Calculated properties

According to DFT-r2SCAN, Ag2RuV (P4/nmm) has a bare conduction-electron plasma energy Ep of 5.21 eV, a lowest bare plasma energy over all polarisations of 3.21 eV, a ħω of the lowest plasmon of 10.10 eV, a plasmonic figure of merit −ε′/ε″ at 633 nm of 0.25, a percentage of solar radiation absorbed by an opaque slab of 32 % and a daylight transmission at 10 nm thickness of 17 %.

According to DFT-r2SCAN, Zr2SiAs3 (P-4m2) has an average volume per atom of 19 Å3/atom.

According to DFT-HSE06, strontium trisulfide (P-42_1m) has a lattice constant a of 6.737 Å, a lattice constant c of 3.967 Å, a theoretical density of 3.390 g cm⁻³ and a ⟨dNN⟩ of 2.320 Å.

At the DFT-r2SCAN level, MnNbAs2 (Pnma) shows a Drude plasma energy ħΩ_p of 1.13 eV, a square root of the mean-square Fermi velocity of 1.94 ×10⁵ m/s, an electrical resistivity times electron MFP of 84.3 ×10⁻¹⁶ Ω m², a minimum plasma energy ħω_p of 0.72 eV, a largest principal plasma frequency of 1.31 eV and a product of resistivity and electron mean free path along the most favourable axis of 66.0 ×10⁻¹⁶ Ω m².

According to r2SCAN+rVV10, the Cd(10-10)/PdSe2(001) interface (remark: this method failed a lab check: work of separation) has an interface separation energy of 0.740 J m⁻².

According to DFT-HSE06, a SnS(100)/hexagonal CdS(10-10) stack (remark: this method missed its lab check) has a barrier height for holes going from SnS to CdS of 1.11 eV and a barrier height for electrons going from CdS to SnS of 0.14 eV. In experiments on the interface of SnS with CdS, the valence band offset is 1.34 eV (SnS's edge is the higher, film, electrodeposited SnS on chemical bath CdS, XPS) and the conduction band offset is 0.49 eV (SnS's edge is the higher, film, chemical bath SnS; from valence offset and gaps, XPS).

According to r2SCAN with HSE06 band edges, an O interstitial (O_{i}) in Pd2La2O5 (P4_2/m) (remark: further charges may be stable) has a zero-phonon line for hole capture in charge state -1 of 1.83 eV, a reorganization energy for hole capture by the q = -1 defect of 0.56 eV, a mean phonon energy ħω for hole capture at q = -1 of 55 meV, a lower-bound Huang-Rhys factor for capture of a hole by the defect with charge -1 of 10.2, a classical barrier for nonradiative hole capture in charge state -1 of 0.72 eV and a free-to-bound emission peak (radiative hole capture, initial q = -1) of 1.27 eV.

At the r2SCAN+rVV10 level, TiSrN2 (P4/nmm) shows a total magnetic moment per atom of 0.0 μB per atom.

At the DFT-r2SCAN level, BeZnSe2 (Pmc2_1) shows an energy spacing of the two uppermost valence bands of 0.07 eV.

At the r2SCAN+rVV10 level, C11H6ClN4O3Re (P-1) shows a Re 5d orbital occupancy per atom of 5.7, an occupied Re 5d band centre relative to the VBM of -2.15 eV, a C 2p orbital occupancy per atom of 2.4, an occupied C 2p band centre relative to the VBM of -5.79 eV, an O 2p orbital occupancy per atom of 4.4 and an occupied O 2p band centre relative to the VBM of -5.62 eV.

According to DFT-r2SCAN, GaAlN2 (Pmc21) (at 300 K) has a lattice contribution to the thermal conductivity of 140 W/m-K, a phonon thermal conductivity of the isotopically pure crystal of 140 W/m-K, a lattice thermal conductivity at a grain size of 100 nm of 34 W/m-K, a phonon thermal diffusivity of 55 mm²/s, a ρc_v of 2.48 MJ/(m³ K) and an anharmonic linewidth/frequency (heat-capacity-weighted, %) of 0.31.

At the r2SCAN+rVV10 level, gallium bismuthide (P2_1/m) shows an imaginary part of the interband dielectric function at 0.5 eV of 92, an imaginary part of the interband dielectric function at 0.75 eV of 44, an imaginary part of the interband dielectric function at 1 eV of 26, an imaginary part of the interband dielectric function at 1.25 eV of 52, an imaginary part of the interband dielectric function at 1.5 eV of 43 and an imaginary part of the interband dielectric function at 2 eV of 25.

At the r2SCAN+rVV10 level, Bi3InPt4Ba2 (P-4m2) shows a first-neighbor distance r(Pt–Bi) of 2.76 Å, a first-neighbor distance r(Pt–In) of 2.76 Å and a first-neighbor distance r(Ba–Pt) of 3.57 Å.

At the r2SCAN+rVV10 level, ZnNi2MoP3 (Pm) shows an E_form of -0.5 eV per atom.

According to r2SCAN+rVV10, PaSr2P3 (C2/c) has a theoretical density of 5.23 g cm⁻³, a decomposition energy (negative if stable) of 38 meV/atom and an atomisation energy per atom of 4.97 eV per atom.

At the PET-OMat-S (machine-learned potential) level, MoZrTi2C4 (Pmmm) shows an isotropic shear modulus μ (Hill approximation) of 165.7 GPa, a polycrystalline Young's modulus (Hill) of 410.2 GPa, a Voigt-Reuss-Hill Poisson ratio ν_VRH of 0.238, a polycrystalline longitudinal elastic wave velocity vl of 8.751 km s⁻¹, a transverse acoustic velocity vT in polycrystalline form of 5.131 km s⁻¹ and a Debye temperature ΘD from the average sound velocity of 763.4 K.

According to DFT-r2SCAN, Ru19Zr5P12 (P-62m) has an E_form of -0.9 eV per atom.

According to DFT-r2SCAN, SnZn4Au3Ba2 (P-4m2) has an E_form of -0.5 eV per atom.

According to r2SCAN with HSE06 band edges, La vacancy in SrLaInO4 (Pca21) has a zero-phonon energy for electron capture at a centre of charge -2 of 3.00 eV, a structural relaxation energy after a defect of charge -2 captures an electron of 1.19 eV, an average phonon energy for electron capture in charge state -2 of 47 meV, a Huang–Rhys factor S (lower bound, electron capture, q = -2) of 25.4, a classical electron capture barrier for charge state -2 of 0.69 eV and a PL peak position for radiative electron capture by the -2 charge state of 1.81 eV.

At the r2SCAN+U level, Cs2SrPu2O7 (Aem2) shows an energy above the hull (EAH) of 21 meV/atom and a theoretical density of 7.19 g cm⁻³.

At the DFT-HSE06 level, TaPb2FeO6 (I4/m) (remark: not the ground state; doubtful: it includes the strain energy of another functional's geometry) shows an E_form of -1.9 eV per atom.

At the DFT-HSE06 level, Au3Mg4 (I4/mmm) (+3.6% biaxial strain in the (110) plane, other dimensions held) shows a DOS within ~0.2 eV of EF of 0.283 states/eV per atom, a strain energy Es of 22.73 meV/atom and an average of the two in-plane principal stresses (tension taken as positive) of 4.782 GPa.

At the Boltzmann equation in r2SCAN+U level, Ni2Tl2O7 (Fd-3m) (temperature: 300) shows a r2SCAN+U BTE lattice thermal conductivity κ_lat at 300 K, averaged over x, y and z of 5.70 W/m-K, a lowest directional κL at 300 K (r2SCAN+U, phonon BTE) of 5.70 W/m-K, a κL,max/κL,min at 300 K from the r²SCAN+U phonon BTE of 1.00, a r2SCAN+U BTE mode-averaged phonon linewidth normalized by frequency at 300 K of 1.82 % and a relative contribution of phonon coherences to the lattice thermal conductivity at 300 K (BTE, r2SCAN+U) of 9.91 %.

At the G₀W₀@r2SCAN level, V3P2S (P6_3/mmc) (start: r²SCAN) shows an excited-electron lifetime at 2 eV from one-shot GW of 4.7 fs, a hot-electron inelastic mean free path at 2 eV calculated with G0W0 of 0.9 nm, a τh at 2 eV (G₀W₀) of 5.0 fs, a hole IMFP at 2 eV (G0W0) of 2.0 nm and a hot-electron inelastic mean free path at 5 eV calculated with G0W0 of 0.5 nm.

According to DFT-r2SCAN, PdNiTi4 (P4/mmm) has a bare conduction-electron plasma energy Ep of 4.09 eV, a lowest bare plasma energy over all polarisations of 3.21 eV, a plasmonic figure of merit −ε′/ε″ at 633 nm of 0.19, a percentage of solar radiation absorbed by an opaque slab of 39 %, a daylight transmission at 10 nm thickness of 19 % and an average interband contribution to Im(ε) in the 800–2500 nm range of 42.

According to r2SCAN+rVV10, La2Y2CBi2 (I4/mmm) has a CIELAB lightness L* of 66, a redness (a*) of -3, a b* value of -3 and a colour coordinate C* (CIELAB) of 4.

According to DFT-r2SCAN, CuMg3Y (Cmmm) has a G-modulus of 26.5 GPa, an elastic modulus (E) of 68.0 GPa, a Poisson's coefficient ν of 0.28, a theoretical density of 3.43 g cm⁻³, an incompressibility K of 52.3 GPa and a universal anisotropy of 3.3.

According to r2SCAN+rVV10, amorphous ZnO–In2O3–Ga2O3 (79.5 mol% ZnO, 12.7 mol% In2O3, 7.8 mol% Ga2O3) (remark: a learned potential made the glass) has a density (d) of 5.822 g cm⁻³, an elastic modulus (E) of 95.070 GPa, a mean cationic coordination number ⟨CN⟩ of 4.447, a mean bond length of 2.016 Å and a formation energy E_f of -1.657 eV per atom.

At the r2SCAN+U level, Ta3CeO9 (C2/m) shows a CBM effective mass of 0.84 m_0.

At the r2SCAN+rVV10 level, BaIO3F (P2_1/c) shows a first-neighbor distance r(I–O) of 1.82 Å and a first-neighbor distance r(Ba–F) of 2.61 Å.

At the DFT-r2SCAN level, potassium lithium sulfate (Pna2_1) shows an electric field gradient Vzz at K of -1.29 ×10²¹ V/m², an EFG asymmetry parameter η at the K site of 0.83, a K quadrupolar coupling constant CQ (absolute value) of 1.88 MHz, a highest NQR transition frequency for K of 1.04 MHz, an electric field gradient Vzz at Li of 0.062 ×10²¹ V/m² and an EFG asymmetry parameter η at the Li site of 0.12.

According to DFT-r2SCAN, Al2MnNb6 (P-62m) has a volume-normalized absorption cross section of a small nanosphere in water (400–700 nm) of 11 μm²/μm³ and a volume-normalized absorption cross section of a small nanosphere in water (700–1350 nm) of 3.9 μm²/μm³.